Sr6RhPt (Amm2)
functional: r2SCAN+rVV10
volume of the unit cell (Z = 2): 592.2 Å³